DFT results

crystal  symmetry  system  functional  remark  result
Cs2 O6 Pt1 Tl2  C2/m  -  r²SCAN  -  valence-band separation Ev1 − Ev2 0.01 eV
Co1 Ge2 Mn2 Rh1 Ti2  P4̄m2  -  r²SCAN  -  shortest Co–Ge distance 2.51 Å; shortest Mn–Ge distance 2.51 Å; shortest Ti–Mn distance 2.52 Å; shortest Ti–Rh distance 2.55 Å
Cl4 Te1 W1  P1̄  -  PET-OMAD-S+D3(BJ) (machine-learned potential)  -  wavenumber of the lowest-lying optical phonon at the Brillouin zone centre (negative if imaginary) 43.89 cm^-1
Fm-3m KI(100) on R-3c GaBO3(10-14)  -  -  r2SCAN+rVV10  -  ideal work of separation (W_sep) 0.261 J/m^2; minimum atom–atom distance between film and substrate 2.99 Å; dipole potential step across the interface -0.331 eV
AgPH2Se4  P1  -  r²SCAN  -  VBM-referenced center of mass of the occupied Se 4p partial DOS -2.70 eV
As1 O6 Sb1 Sr1  P312  -  r2SCAN shifted to the HSE06 gap  -  refractive index extrapolated to infinite wavelength 1.79; ion-clamped dielectric constant 3.21; real refractive index (589 nm) 1.81; Δn (long-wavelength limit) 0.051; 589 nm birefringence 0.055; Abbe number Vd 49
Cs4FeO3  P-1  -  r2SCAN+U+rVV10  -  single-axis rms displacement u_rms (Cs, 0 K) 0.047 Å; single-axis rms displacement u_rms (Fe, 0 K) 0.048 Å; single-axis rms displacement u_rms (O, 0 K) 0.077 Å
Os1 Ti5  C2/m  -  r²SCAN  -  theoretical density 7.34 g/cm3; energy relative to competing phases 2 meV/atom; cohesive energy 5.55 eV atom⁻¹; DOS(EF) 0.89 per eV per atom
Co4 V3 Zn1  P4/mmm  -  r²SCAN  -  bare Drude plasma energy 2.18 eV; energy of the lowest-lying plasmon 15.67 eV; solar absorptivity of the opaque material 42 %; fraction of daylight transmitted by a 10-nm-thick film 13 %; hyperbolic spectral bandwidth Δ(ħω) 0.00 eV; average interband dielectric loss factor ε″ over the 800–2500 nm band 31
YPdPtAu  Pmmm  -  r²SCAN  -  yttrium 4d density of states at the Fermi energy per eV per yttrium atom 0.090; palladium 4d density of states at the Fermi energy per eV per palladium atom 0.14; platinum 5d density of states at the Fermi energy per eV per platinum atom 0.052; gold 5d density of states at the Fermi energy per eV per gold atom 0.026
S1 Sn1  P2₁2₁2₁  temperature: 300 K  r2SCAN+rVV10  -  third- to second-order force ratio F3/F2 in percent at classical thermal displacements 22; percent of heat-carrying phonon scattering due to four-phonon processes 7; tunnelling contribution as a percentage of thermal conductivity 11
Fe1 O3 Sr1  C2/m  -  HSE  -  calculated energy gap for one spin direction 1.53 eV
Cr1 Pt2 Rh3  Cmmm  -  r²SCAN  -  cell volume per atom 14.1 Å³ per atom
Pt2RhAl  Cmmm  -  r²SCAN  -  spectral reflectance R(λ) at 450 nm 58 %; spectral reflectance R(λ) at 550 nm 62 %; spectral reflectance R(λ) at 633 nm 62 %; spectral reflectance R(λ) at 650 nm 62 %
Mg2 O6 Sc1 Ta1  R3  -  r²SCAN  -  dimensionless Fröhlich coupling strength for electrons 4.19; e⁻ polaron binding energy 378 meV; Fröhlich electron-phonon coupling parameter for holes 3.76; Eb (hole polaron) 338 meV; average ħω_LO 85 meV
Cu2Au7Al2  Immm  -  r²SCAN  -  DOS at the Fermi level 0.26 per eV per atom
Ti2GaGe3  C222  -  r²SCAN  -  shear modulus 82 GPa; modulus of elasticity in tension 200 GPa
Ce3PuO8  Cmmm  -  r2SCAN+U  -  VBM offset between the two spin channels 0.80 eV; E_CBM(opposite spin) − E_CBM 0.07 eV
CaRhBi  Pnma  -  GGA-PBEsol  -  formation energy -0.58 eV atom⁻¹
La1 O9 V3  P2₁/m  vanadium self-interstitial  HSE  -  charge-state transition level (5+/3+) referenced to the VBM 1.34 eV; charge-state transition level (5+/3+) under the CBM 2.86 eV; charge-state transition level (3+/2+) referenced to the VBM 2.22 eV; charge-state transition level (3+/2+) under the CBM 1.99 eV; charge-state transition level (2+/+) referenced to the VBM 2.57 eV; charge-state transition level (2+/+) under the CBM 1.63 eV
Ca2GaTcO6  P21/c  -  r²SCAN  -  net magnetization 0.20 μB/atom
cubic perovskite RbPaO₃  -  -  r²SCAN  -  shear modulus 71 GPa; modulus of elasticity in tension 183 GPa
B1 N1  F4̄3m  diffusion of B-site Sn via B vacancies, zinc-blende, -2 charge state  HSE  -  energy barrier for three-dimensional migration 4.20 eV
ordered In₀.₇₅Al₀.₂₅Sb  C2  neutral Al-on-Sb antisite (next to 2 Al and 2 In), 48-atom simulation cell, with respect to the elemental phases  r²SCAN  doubtful  defect formation enthalpy ΔHf 2.13 eV